Computed values

| Compound | Symmetry | System | Method | Result |
|---|---|---|---|---|
| V3Rh7 | C2/m | - | DFT (r2SCAN) | small-sphere absorption in water over the 400–700 nm range 6.0 μm²/μm³; small-sphere absorption in water over the 700–1350 nm range 2.1 μm²/μm³ |
| InGa2AlAs4 | Cm | on the lattice of InGa2AlP4 | DFT-PBEsol | frequency of the lowest Γ-point optical mode (negative values denote imaginary frequencies) 30.45 cm⁻¹ |